Calculated properties

At the LDA level, In₂AlTeSe₂ (space group Cm) ((001) plane strained biaxially by -3%, remaining dimensions unchanged) (remark: doubtful) shows an electron band mass of 0.14 m₀. According to PBEsol, SnNb₂O₆ (space group C2/c) (uniaxial [100] strain of -3.6%) (remark: doubtful) has an electron band mass of 1.32 m₀. At the r2SCAN+rVV10, without spin-orbit coupling, over all directions level, LiMg2(OH)2F3 (space group P3m1) shows an electron band mass of 0.93 m₀. According to r2SCAN, PbAu₂SiSe₄ (space group I222) has an electron band mass of 0.45 m₀.